Simulation summary

r2SCAN gives BaRuRhGe2 (space group I-4m2) (remark: metallic, and in good metals electrons carry most of the heat) a bulk over shear modulus of 1.44, a longitudinal sound speed of 4.20 km/s, a transverse sound speed of 2.52 km/s, a mean sound speed of 2.79 km/s, a Debye temperature of 300 K and a minimum lattice thermal conductivity of 0.67 W/(m K).

r2SCAN+U gives GaZrMoO₆ (space group P4₂nm) a bulk over shear modulus of 2.23, a longitudinal sound speed of 7.88 km/s, a transverse sound speed of 4.17 km/s, a mean sound speed of 4.66 km/s, a Debye temperature of 618 K and a minimum lattice thermal conductivity of 1.8 W/(m K).

r2SCAN gives Sc₃Rh₂Sn (space group P4/mmm) (remark: metallic, and in good metals electrons carry most of the heat) a bulk over shear modulus of 2.37, a longitudinal sound speed of 4.97 km/s, a transverse sound speed of 2.58 km/s, a mean sound speed of 2.89 km/s, a Debye temperature of 324 K and a minimum lattice thermal conductivity of 0.80 W/(m K).

r2SCAN gives LaNiIrGe₂ (space group P4/nmm) (remark: metallic, and in good metals electrons carry most of the heat) a bulk over shear modulus of 1.81, a longitudinal sound speed of 4.93 km/s, a transverse sound speed of 2.78 km/s, a mean sound speed of 3.09 km/s, a Debye temperature of 354 K and a minimum lattice thermal conductivity of 0.86 W/(m K).

r2SCAN gives Ag3Mg2SbO6 (space group P3112) a bulk over shear modulus of 2.95, a longitudinal sound speed of 5.30 km/s, a transverse sound speed of 2.56 km/s, a mean sound speed of 2.88 km/s, a Debye temperature of 365 K and a minimum lattice thermal conductivity of 1.1 W/(m K).

r2SCAN gives Sc2CoNiAl4 (space group Amm2) (remark: metallic, and in good metals electrons carry most of the heat) a bulk over shear modulus of 1.70, a longitudinal sound speed of 6.98 km/s, a transverse sound speed of 4.01 km/s, a mean sound speed of 4.45 km/s, a Debye temperature of 529 K and a minimum lattice thermal conductivity of 1.3 W/(m K).

r2SCAN+rVV10 predicts that Ba₃Bi₂S₇ (space group C2/m) has a bulk over shear modulus of 1.79, a longitudinal sound speed of 3.54 km/s, a transverse sound speed of 2.00 km/s, a mean sound speed of 2.22 km/s, a Debye temperature of 216 K and a minimum lattice thermal conductivity of 0.45 W/(m K).

r2SCAN predicts that Sc₄Rh₅In (space group P4/mmm) (remark: metallic, and in good metals electrons carry most of the heat) has a bulk over shear modulus of 2.26, a longitudinal sound speed of 5.50 km/s, a transverse sound speed of 2.90 km/s, a mean sound speed of 3.25 km/s, a Debye temperature of 380 K and a minimum lattice thermal conductivity of 0.97 W/(m K).

r2SCAN gives Cd3Al2Si3O12 (space group Ia-3d) a bulk over shear modulus of 1.95, a longitudinal sound speed of 7.53 km/s, a transverse sound speed of 4.16 km/s, a mean sound speed of 4.63 km/s, a Debye temperature of 633 K and a minimum lattice thermal conductivity of 1.9 W/(m K).

r2SCAN+rVV10 gives Ba3Sn2P4 (space group P21/c) a bulk over shear modulus of 1.64, a longitudinal sound speed of 4.10 km/s, a transverse sound speed of 2.38 km/s, a mean sound speed of 2.64 km/s, a Debye temperature of 251 K and a minimum lattice thermal conductivity of 0.50 W/(m K).

r2SCAN gives HfAu₄Zn₃ (space group P4/mmm) (remark: metallic, and in good metals electrons carry most of the heat) a bulk over shear modulus of 5.33, a longitudinal sound speed of 3.43 km/s, a transverse sound speed of 1.33 km/s, a mean sound speed of 1.51 km/s, a Debye temperature of 175 K and a minimum lattice thermal conductivity of 0.52 W/(m K).

r2SCAN+U predicts that SrInMoF6 (space group P-31c) has a bulk over shear modulus of 2.85, a longitudinal sound speed of 3.00 km/s, a transverse sound speed of 1.47 km/s, a mean sound speed of 1.65 km/s, a Debye temperature of 186 K and a minimum lattice thermal conductivity of 0.47 W/(m K).

r2SCAN gives TiVIn2 (space group P4/mmm) (remark: metallic, and in good metals electrons carry most of the heat) a bulk over shear modulus of 1.80, a longitudinal sound speed of 4.70 km/s, a transverse sound speed of 2.66 km/s, a mean sound speed of 2.96 km/s, a Debye temperature of 331 K and a minimum lattice thermal conductivity of 0.79 W/(m K).

r2SCAN predicts that YRhSi₃ (space group I4mm) (remark: metallic, and in good metals electrons carry most of the heat) has a bulk over shear modulus of 2.17, a longitudinal sound speed of 6.22 km/s, a transverse sound speed of 3.32 km/s, a mean sound speed of 3.71 km/s, a Debye temperature of 431 K and a minimum lattice thermal conductivity of 1.1 W/(m K).

r2SCAN gives HoHSe (space group P6̄m2) a bulk over shear modulus of 1.29, a longitudinal sound speed of 4.73 km/s, a transverse sound speed of 2.92 km/s, a mean sound speed of 3.22 km/s, a Debye temperature of 378 K and a minimum lattice thermal conductivity of 0.92 W/(m K).

r2SCAN gives Cu6MgO8 (space group Fm-3m) (remark: metallic, and in good metals electrons carry most of the heat) a bulk over shear modulus of 3.76, a longitudinal sound speed of 6.43 km/s, a transverse sound speed of 2.85 km/s, a mean sound speed of 3.22 km/s, a Debye temperature of 417 K and a minimum lattice thermal conductivity of 1.3 W/(m K).

r2SCAN predicts that Tb₂CdGe₂ (space group P4/mbm) (remark: metallic, and in good metals electrons carry most of the heat) has a bulk over shear modulus of 1.55, a longitudinal sound speed of 4.22 km/s, a transverse sound speed of 2.48 km/s, a mean sound speed of 2.75 km/s, a Debye temperature of 291 K and a minimum lattice thermal conductivity of 0.64 W/(m K).

r2SCAN gives Mn2ZnN (space group Cmcm) (remark: metallic, and in good metals electrons carry most of the heat) a bulk over shear modulus of 1.17, a longitudinal sound speed of 5.71 km/s, a transverse sound speed of 3.61 km/s, a mean sound speed of 3.97 km/s, a Debye temperature of 519 K and a minimum lattice thermal conductivity of 1.4 W/(m K).

r2SCAN predicts that Ta₂Co₃Rh₃ (space group Pmmm) (remark: metallic, and in good metals electrons carry most of the heat) has a bulk over shear modulus of 2.11, a longitudinal sound speed of 5.42 km/s, a transverse sound speed of 2.92 km/s, a mean sound speed of 3.26 km/s, a Debye temperature of 408 K and a minimum lattice thermal conductivity of 1.1 W/(m K).

r2SCAN gives Au8In3 (space group C2/m) (remark: metallic, and in good metals electrons carry most of the heat) a bulk over shear modulus of 10.2, a longitudinal sound speed of 2.74 km/s, a transverse sound speed of 0.80 km/s, a mean sound speed of 0.92 km/s, a Debye temperature of 103 K and a minimum lattice thermal conductivity of 0.35 W/(m K).

r2SCAN predicts that Dy₃WO₆(BO₃) (space group P6₃) has a bulk over shear modulus of 2.03, a longitudinal sound speed of 5.24 km/s, a transverse sound speed of 2.86 km/s, a mean sound speed of 3.19 km/s, a Debye temperature of 417 K and a minimum lattice thermal conductivity of 1.2 W/(m K).

r2SCAN gives TiTaB₄ (space group Immm) (remark: metallic, and in good metals electrons carry most of the heat) a bulk over shear modulus of 1.15, a longitudinal sound speed of 8.57 km/s, a transverse sound speed of 5.43 km/s, a mean sound speed of 5.97 km/s, a Debye temperature of 861 K and a minimum lattice thermal conductivity of 2.5 W/(m K).

r2SCAN gives NZP-type CdZr₄(PO₄)₆ a bulk over shear modulus of 2.37, a longitudinal sound speed of 7.01 km/s, a transverse sound speed of 3.64 km/s, a mean sound speed of 4.08 km/s, a Debye temperature of 497 K and a minimum lattice thermal conductivity of 1.3 W/(m K).

r2SCAN predicts that CuHfNS (space group R3̄m) has a bulk over shear modulus of 2.49, a longitudinal sound speed of 5.25 km/s, a transverse sound speed of 2.68 km/s, a mean sound speed of 3.00 km/s, a Debye temperature of 371 K and a minimum lattice thermal conductivity of 1.0 W/(m K).